Simulation summary

1. LaMgAuP<sub>2</sub> (P3m1): r²SCAN (remark: signs depend on the cell's orientation) piezoelectric stress coefficient (e15) -0.49 C/m², piezoelectric stress coefficient (e22) 0.19 C/m², piezoelectric stress coefficient (e31) 0.11 C/m², piezoelectric stress coefficient (e33) 1.10 C/m²
2. CsRhS2 (R-3m): r²SCAN field gradient Vzz (Cs) -19.5 ×10²¹ V/m², field gradient's asymmetry (Cs) 0.00, quadrupole coupling size (Cs) 1.62 MHz, highest NQR line (Cs) 0.347 MHz, field gradient Vzz (Rh) 0.64 ×10²¹ V/m², field gradient's asymmetry (Rh) 0.00
3. Ca2MnNpO6 (R-3): r²SCAN+U net magnetic moment 0.60 μB/atom
4. La<sub>2</sub>NbO<sub>4</sub> (Ama2): r²SCAN+rVV10 volume 15.5 Å³/atom
5. SnGeSi6 (Pm), +2.25% shear strain between [100] and [001]: LC-ωPBE calculated band gap 4.68 eV
6. LiBaCoH<sub>6</sub> (F-43m): PBEsol+DMFT largest lasting moment of a d shell in the paramagnet 0.000 μB, largest instantaneous moment of a d shell 1.190 μB
7. Ba<sub>4</sub>La<sub>3</sub>F<sub>17</sub> (P1): r²SCAN electron density of states mass 24 m_e, effective density of conduction states at 300 K 3e+21 per cm³, distance to the next conduction band 0.03 eV, hole density of states mass 30 m_e, effective density of valence states at 300 K 4.2e+21 per cm³, distance to the next valence band 0.01 eV
8. MgHg2Cd2Te5 (I-4m2), (100) surface, ending in MgHg2Cd2Te5 over MgHg2Cd2Te5: r²SCAN+rVV10 outer atoms move out from slab middle (Mg) -0.53 Å, outer atoms move out from slab middle (Hg) -0.62 Å, outer atoms move out from slab middle (Cd) -0.61 Å
9. Y2TiRh5B2 (P4/mbm): r²SCAN states at the Fermi level per eV per atom of its element (Y 4d) 0.12, states at the Fermi level per eV per atom of its element (Ti 3d) 0.40, states at the Fermi level per eV per atom of its element (Rh 4d) 0.28, states at the Fermi level per eV per atom of its element (B 2p) 0.13
10. MgScAlO<sub>4</sub> (P2<sub>1</sub>/m): r²SCAN+rVV10 net magnetic moment 0.00 μB/atom
11. CoRh<sub>2</sub>Zn (P4/mmm): r²SCAN permittivity at 633 nm (ε1) -7.9, permittivity at 633 nm (ε2) 27
12. C<sub>16</sub>H<sub>24</sub>Br<sub>2</sub>N<sub>4</sub>O<sub>2</sub>S<sub>2</sub> (P-1): r²SCAN+rVV10 energy above hull 158 meV/atom, cohesive energy 4.49 eV/atom, density 1.77 g/cm³
13. orthorhombic perovskite NaUO<sub>3</sub>: r²SCAN+U highest phonon frequency 785 cm-1, mean phonon frequency 269 cm-1, Debye temperature of the mean phonon frequency 515 K, widest phonon gap 258 cm-1, zero point energy 50.0 meV/atom, isochoric specific heat at 298 K 0.343 J/(g K)
14. NaAlS<sub>2</sub> (R-3m): r²SCAN (remark: without LO-TO splitting) highest zone-center phonon frequency 441 cm-1
15. rock-salt TaC (Fm-3m), +1.6% biaxial strain in the (110) plane, other dimensions held: HSE03+SOC calculated band gap 0.00 eV
16. SrAu<sub>5</sub>Ga<sub>2</sub> (Immm): r²SCAN formation energy -0.42 eV/atom
17. ZrO<sub>2</sub>–Ti<sub>3</sub>Ta interface: r²SCAN with HSE06 band edges (remark: a learned potential made the glass; doubtful) hole barrier 4.14 eV
18. NbAsO<sub>5</sub> (P4/n), Hf incorporated on the Nb sublattice, 1 out of 4: TASK (remark: doubtful: the cell's symmetry or starting geometry may have kept it from a lower structure) calculated gap between filled and empty levels 0.000 eV
19. Mo<sub>4</sub>S<sub>5</sub>Se<sub>2</sub>Te (Pm), 2D form, number of layers: 3: r²SCAN+D3(BJ)-ATM+SOC (remark: doubtful) surface ionization energy 4.30 eV
20. MnCo (10-10) (P-3m1), 10.6 Å thick layer: GGA-PBEsol (remark: doubtful) work function 4.76 eV
21. Ir<sub>2</sub>TiAl (P4/mmm): r²SCAN bulk modulus 248 GPa
22. EuCuTeO<sub>6</sub> (P-31c), absolute temperature 600 K: r²SCAN lattice thermal conductivity within one 100 nm grain (a) 3.8 W/(m K), lattice thermal conductivity within one 100 nm grain (b) 3.8 W/(m K), lattice thermal conductivity within one 100 nm grain (c) 3.0 W/(m K)
23. BaRhAl<sub>2</sub> (Cmcm): r²SCAN states at the Fermi level 0.48 per eV per atom
24. Gd<sub>2</sub>YTe<sub>4</sub> (P2/m): r²SCAN+rVV10 states at Fermi level with spin-orbit coupling 0.27 per eV per atom